CoPt [Pmma], (001) surface, ending in Co over Pt; r2SCAN; surface formation energy 1.95 J/m2
hcp Al; r2SCAN; elastic shear modulus 29 GPa; modulus of elasticity 80 GPa; vs measured: Al (Fm-3m): shear modulus = 27 GPa (291 K); Al (fcc, Fm-3m): Young's modulus = 70 GPa